{"formula": "Si2Te", "sg": "Cmcm", "xc": "Boltzmann equation in r²SCAN+rVV10", "ratio of coherence conductivity κ_c to total lattice thermal conductivity κ_L at 300 K (BTE with the r2SCAN functional) [%]": 0.37, "mean fractional phonon linewidth ⟨Γ/ω⟩ at T = 300 K from vdW-corrected r²SCAN [%]": 0.8}
{"formula": "orthorhombic La3AlTe6", "sg": "Cmc21", "xc": "Boltzmann equation in r²SCAN+rVV10", "ratio of coherence conductivity κ_c to total lattice thermal conductivity κ_L at 300 K (BTE with the r2SCAN functional) [%]": 7.62, "r2SCAN+rVV10 anisotropy ratio (max/min) of the lattice thermal conductivity at 300 K": 1.22, "vdW-corrected r2SCAN phonon thermal conductivity κ_ph in the direction of poorest heat conduction at 300 K [W m-1 K-1]": 1.36, "mean fractional phonon linewidth ⟨Γ/ω⟩ at T = 300 K from vdW-corrected r²SCAN [%]": 1.2, "average lattice thermal conductivity at 300 K from the Boltzmann transport equation with r2SCAN [W m-1 K-1]": 1.52}